DFT results

r2SCAN+rVV10 predicts that monoclinic TlNbOCl4 (space group C2) has a wavenumber of the softest optical phonon of 30 cm-1 and a highest zone-centre vibrational frequency including the LO shift of 824 cm-1.
r2SCAN+rVV10 gives monoclinic calcium thiocyanate (space group C2/c) a wavenumber of the softest optical phonon of 81 cm-1, a highest zone-centre vibrational frequency including the LO shift of 2128 cm-1, a total hyperbolic bandwidth of 206 cm-1 and a lowest polar phonon frequency of 81 cm-1.
r2SCAN+rVV10 gives tetragonal RaPbBr4 (space group P4/mmm) a wavenumber of the softest optical phonon of -6 cm-1 and a maximum vibrational wavenumber of 137 cm-1.
r2SCAN+rVV10 gives monoclinic Mg3B2C4N4 (space group C2/m) a wavenumber of the softest optical phonon of 83 cm-1, a highest zone-centre vibrational frequency including the LO shift of 2021 cm-1, a total hyperbolic bandwidth of 426 cm-1 and a lowest polar phonon frequency of 83 cm-1.